Computed values

Calculations on SnP2O7 (R-3) with DFT-r2SCAN yield a formation enthalpy of -2.23 eV per atom. Calculations on CaLaV2O6 (Pm, No. 6) with r2SCAN+U yield a formation enthalpy of -3.12 eV per atom. With DFT-HSE06, we obtain for CoPtAg2Al4 (P4mm, No. 99) (remark: doubtful: it includes the strain energy of another functional's geometry) a formation enthalpy of -0.42 eV per atom. Calculations on KSc2Br6 (P-31m, No. 162) with DFT-PBEsol yield a formation enthalpy of -1.84 eV per atom. With DFT-HSE06, we obtain for AlInNb2O8 (P2) a formation enthalpy of -2.59 eV per atom. Calculations on C10H8I2N2Pd (C2/c, No. 15) with DFT-PBEsol (remark: doubtful: it includes the strain energy of another functional's geometry) yield a formation enthalpy of -0.09 eV per atom. Calculations on Nb3AuAl3 (Cmcm, No. 63) with DFT-r2SCAN yield a formation enthalpy of -0.27 eV per atom. With r2SCAN+U, we obtain for AgNiO(AsO4) (P-1) a formation enthalpy of -0.92 eV per atom. With DFT-r2SCAN, we obtain for CsLiWO4 (Cc, No. 9) a formation enthalpy of -2.42 eV per atom. Calculations on Fe4O5 (Cmcm) with LAK yield a formation enthalpy of -1.63 eV per atom. With DFT-r2SCAN, we obtain for Cr3Ru (P4/mmm, No. 123) a formation enthalpy of 0.12 eV per atom. Calculations on Li2TlAsTe4 (I-42m) with DFT (LDA) (remark: doubtful: it relaxed to a cell whose proportions differ from the given one's by over 8%) yield a formation enthalpy of -0.34 eV per atom. With BLYP, we obtain for chalcopyrite LiGaTe2 a formation enthalpy of -0.73 eV per atom. With rev-vdW-DF2, we obtain for Al6P5Sb (P3m1, No. 156) (remark: doubtful: it includes the strain energy of another functional's geometry) a formation enthalpy of -0.53 eV per atom. Calculations on Fe5Co6Si (Immm, No. 71) with DFT-r2SCAN yield a formation enthalpy of -0.27 eV per atom. Calculations on ScZrRuZn (P4mm, No. 99) with DFT-r2SCAN yield a formation enthalpy of -0.53 eV per atom.